Simulation summary

Q: What does r²SCAN give for rhombohedral NaNbO$_{3}$ (02$\bar{2}$1) in No. 161?
A: The surface energy σ is 1.05 J/m².

Q: What does r2SCAN+U give for Cs$_{3}$PuO$_{4}$(OH)$_{2}$·3H$_{2}$O in No. 15?
A: The Pu-projected spin moment magnitude from a calculation with spin-orbit coupling is 0.92 μB and the total spin magnetic moment with spin-orbit coupling is 0.96 μB per formula unit.

Task: estimate the r2SCAN+rVV10 with HSE06 band edges result for Pnma Ni2Si(001) on C2/m SrBi2O4(100) (remark: this method failed a lab check: a barrier's change between two metals on one substrate).
Answer: electron Schottky barrier 0.505 eV and hole Schottky barrier 3.03 eV

Q: What does r²SCAN give for Sc4RhZn2Ga in R-3m?
A: The closest Sc–Rh contact distance is 2.79 Å, the closest Sc–Zn contact distance is 2.81 Å and the closest Sc–Ga contact distance is 2.88 Å.

Q: What does r2SCAN shifted to the HSE06 gap give for Sr$_{2}$SiS$_{4}$ in No. 11?
A: The n(0) is 2.13, the electronic part of the relative permittivity (ε$_{el}$) is 4.53, the n at 589 nm is 2.20, the long-wavelength birefringence is 0.040, the Δn(589 nm) is 0.043 and the Abbe number is 23.

Task: estimate the r2SCAN+rVV10 result for amorphous Si$_{0.71}$B$_{0.21}$Ca$_{0.08}$O$_{1.32}$N$_{0.33}$ (remark: a learned potential made the glass).
Answer: mass density ρ$_{m}$ 2.332 g cm⁻³, modulus of elasticity 74.1 GPa, mean cation coordination number 3.92, avg. bond length 1.702 Å and energy of formation ΔE$_{f}$ -2.48 eV per atom

Task: estimate the r²SCAN result for HoCu2Si2 in I4/mmm.
Answer: interband part of Im ε(ω) at a photon energy of 3 eV 15 and interband part of Im ε(ω) at a photon energy of 5 eV 9.9

Q: What does r2SCAN+rVV10 give for NH4AsO2 in P21/c?
A: The C44 is 20.7 GPa, the C55 is 16.2 GPa, the C66 is 16.2 GPa, the C15 is 11.0 GPa, the C25 is 3.3 GPa and the C35 is 12.0 GPa.

Task: estimate the r²SCAN result for ScZrBi in No. 129.
Answer: root-mean-square Fermi velocity 0.34 ×10⁶ m/s, electron–phonon coupling-weighted log-average phonon energy ħω_log 12 meV, ħω̄_2 16 meV, λ⟨ω²⟩ 120 meV², λ-weighted median phonon energy 15 meV and high-energy cut-off of the phonon spectrum 29 meV

Q: What does r²SCAN give for Sc$_{2}$CuGa$_{3}$ in No. 25?
A: The closest Cu–Ga contact distance is 2.40 Å, the distance between nearest gallium atoms is 2.50 Å, the closest Sc–Ga contact distance is 2.87 Å and the closest Sc–Cu contact distance is 2.91 Å.

Q: What does r2SCAN+rVV10 give for C$_{2}$H$_{6}$AlF$_{4}$N$_{5}$ in No. 43?
A: The per-atom electron population of the occupied Al(3p) states is 0.5, the barycentre of the filled part of the Al 3p band referenced to the valence band edge E$_{v}$ is -6.65 eV, the per-atom electron population of the occupied C(2p) states is 1.9, the barycentre of the filled part of the C 2p band referenced to the valence band edge E$_{v}$ is -7.16 eV, the per-atom electron population of the occupied N(2p) states is 3.7 and the barycentre of the filled part of the N 2p band referenced to the valence band edge E$_{v}$ is -5.85 eV.

Task: estimate the r2SCAN with HSE06 band edges result for a hydrogen interstitial in brannerite-type ZnV$_{2}$O$_{6}$.
Answer: charge-state transition level (0/1+) referenced to the VBM 2.43 eV and charge-state transition level (0/1+) under the CBM 1.39 eV

Q: What does r²SCAN give for AgZr$_{2}$S$_{4}$ in No. 227?
A: The optical dielectric constant (real part, 633 nm) is 8.8 and the imaginary part of the dielectric function at 633 nm is 1.2.

Q: What does r²SCAN give for MnIrPt$_{6}$ in No. 12?
A: The manganese 3d density of states at the Fermi energy per eV per manganese atom is 0.29, the iridium 5d density of states at the Fermi energy per eV per iridium atom is 1.46 and the platinum 5d density of states at the Fermi energy per eV per platinum atom is 1.02.

Q: What does r2SCAN+rVV10 give for K$_{3}$Pu$_{2}$ZrSe$_{6}$ in No. 12?
A: The closest Zr–Se contact distance is 2.75 Å, the closest Pu–Se contact distance is 2.93 Å and the closest K–Se contact distance is 3.22 Å.

Task: estimate the r²SCAN result for TaCo$_{3}$ in No. 139.
Answer: electric field gradient V$_{zz}$ at Ta -4.61 ×10²¹ V/m², tantalum electric field gradient (EFG) asymmetry parameter 0.00, Ta NQCC (absolute value) 353 MHz and highest-frequency Ta NQR line 75.7 MHz